Formula  Symmetry  Theory  Result
Ga$_2$AlCrS$_6$  C2/c  r2SCAN shifted to the HSE06 gap  calculated E$_{onset}$ − E$_g$ 0.26 eV; direct-transition absorption onset at α = 10 × 10⁴ cm⁻¹ 3.09 eV; coefficient of direct absorption for 589 nm light 0.00 per μm; limiting efficiency of a 0.5-micrometre-thick solar cell based on the direct absorption spectrum 11.3 %
Y$_3$Ag$_4$ScS$_8$  R$\bar{3}$m  r2SCAN+rVV10 shifted to the HSE06 gap  calculated E$_{onset}$ − E$_g$ 0.33 eV; direct-transition absorption onset at α = 10 × 10⁴ cm⁻¹ 3.29 eV; coefficient of direct absorption for 589 nm light 0.00 per μm; limiting efficiency of a 0.5-micrometre-thick solar cell based on the direct absorption spectrum 4.4 %
Ba$_2$PI  R$\bar{3}$m  r2SCAN+rVV10 shifted to the HSE06 gap  calculated E$_{onset}$ − E$_g$ 0.02 eV; direct-transition absorption onset at α = 10 × 10⁴ cm⁻¹ 2.56 eV; coefficient of direct absorption for 589 nm light 4.7 per μm; limiting efficiency of a 0.5-micrometre-thick solar cell based on the direct absorption spectrum 23.9 %
Ca$_2$ZnMnO$_5$  Cmc2$_1$  r2SCAN+U shifted to the HSE06 gap  calculated E$_{onset}$ − E$_g$ 0.77 eV; direct-transition absorption onset at α = 10 × 10⁴ cm⁻¹ 3.55 eV; coefficient of direct absorption for 589 nm light 0.00 per μm; limiting efficiency of a 0.5-micrometre-thick solar cell based on the direct absorption spectrum 3.7 %
CsAt$_2$F  P4/mmm  r2SCAN shifted to the HSE06 gap with spin–orbit coupling  calculated E$_{onset}$ − E$_g$ 0.51 eV; direct-transition absorption onset at α = 10 × 10⁴ cm⁻¹ 2.52 eV; limiting efficiency of a 0.5-micrometre-thick solar cell based on the direct absorption spectrum 22.7 %
RaCuFeCmO$_5$  P4mm  r2SCAN+U shifted to the HSE06 gap  calculated E$_{onset}$ − E$_g$ 0.61 eV; direct-transition absorption onset at α = 10 × 10⁴ cm⁻¹ 3.29 eV; coefficient of direct absorption for 589 nm light 0.00 per μm; limiting efficiency of a 0.5-micrometre-thick solar cell based on the direct absorption spectrum 4.3 %
Ag2AsS2  Pc  r2SCAN shifted to the HSE06 gap  calculated E$_{onset}$ − E$_g$ 0.44 eV; direct-transition absorption onset at α = 10 × 10⁴ cm⁻¹ 2.55 eV; coefficient of direct absorption for 589 nm light 4.1 per μm; limiting efficiency of a 0.5-micrometre-thick solar cell based on the direct absorption spectrum 21.9 %
Sr2MnNbO6  I4/m  r2SCAN+U shifted to the HSE06 gap  calculated E$_{onset}$ − E$_g$ 0.60 eV; direct-transition absorption onset at α = 10 × 10⁴ cm⁻¹ 3.16 eV; coefficient of direct absorption for 589 nm light 0.00 per μm; limiting efficiency of a 0.5-micrometre-thick solar cell based on the direct absorption spectrum 10.4 %